Calculated properties

tetragonal Cu2InGaTe4 (space group I-4, no. 82) was studied in an optimally tuned hybrid (PBE-based), where its tuned fraction of short-range exact exchange equals 28.1 % and its second central moment of the Wannier function used in the tuning procedure equals 8.93 Å².

Within an optimally tuned hybrid (PBE-based), tetragonal Sr2TeF2 (space group I4/mmm, no. 139) is found to have a tuned fraction of short-range exact exchange of 36.7 % and a second central moment of the Wannier function used in the tuning procedure of 3.60 Å².

Within an optimally tuned hybrid (PBE-based), monoclinic AgH7C5O2 (space group P21/c, no. 14) is found to have a tuned fraction of short-range exact exchange of 34.0 % and a second central moment of the Wannier function used in the tuning procedure of 1.74 Å².